Calculated properties

[r2SCAN+U] Zr15VO32 [P1]: site-resolved magnetic moment (V) = 0.77 Bohr magnetons
[r2SCAN with HSE06 band edges] Au2O3 [Fdd2], interstitial Au: zero-phonon line for electron capture in charge state +2 = 1.85 eV, Franck–Condon relaxation energy on electron trapping by the +2 charge state = 0.10 eV, peak emission energy Eem for electron capture at charge +2 (if radiative) = 1.75 eV, 300 K emission peak width (FWHM) for capture of a CBM electron by the +2 charge state = 0.17 eV
[r2SCAN] LuBiO4 [C2/c], (021) surface plane, terminated by a half layer of O, with a half layer of O and O beneath: surface relaxation Δz of the outer O atoms (relative to the slab center, outward positive) = -1.00 Å
[r2SCAN] Ti5Ga3B [P63/mcm], (11-20) surface plane: electron work function = 4.5 eV
[HSE06+D3(BJ)] IBrCl2 [P-1]: calculated lowest direct bandgap = 2.554 eV, hole conductivity effective mass (directional harmonic mean) = 2.134 mₑ, Voigt–Reuss–Hill shear modulus = 5.90 GPa, E_VRH = 14.96 GPa, ν (Hill average) = 0.268
[r2SCAN] BeSn2ZnTe4 [C2/m], -3% (001) biaxial strain: density of states N(E) averaged over approximately EF ± 0.2 eV = 0.263 states/eV per atom
[r2SCAN with HSE06 band edges] ZrSi2/InGaAs2(001) contact (remark: this method failed a lab check: a barrier's change between two contacts on one III–V crystal; this method failed a lab check: a barrier's change between two nitrides or other such compounds on Si or Ge): n-type barrier height = 0.15 eV, p-type barrier height = 0.37 eV
[r2SCAN] SrCaPt2Ge6 [Amm2]: lowest q = 0 optical phonon frequency ν_opt (minus sign if imaginary) = 77.79 cm⁻¹
[r2SCAN+U] Y2MnPdO6 [P21/c], at 600 K: percentage ratio of third-order to harmonic forces under classical thermal sampling = 23, 4ph percentage of the scattering rate of heat-carrying modes = 13, off-diagonal contribution to lattice thermal conductivity in percent = 25
[r2SCAN] MnFeRuSi [F-43m]: plasma frequency ωp = 3.01 eV, square root of the mean-square Fermi velocity = 2.63 ×10⁵ m/s, figure of merit ρ0λ = 16.2 ×10⁻¹⁶ Ω m²
[r2SCAN+D3(BJ)] W2MoS5Te [P3m1]: average volume per atom = 19 A^3/atom
[r2SCAN+U] Ca2MnCrO6 [P-1]: shear modulus of elasticity = 104 GPa, tensile modulus = 264 GPa, ν = 0.27, ρ_calc = 4.52 g/cm³, K = 195 GPa, universal anisotropy index A^U = 0.11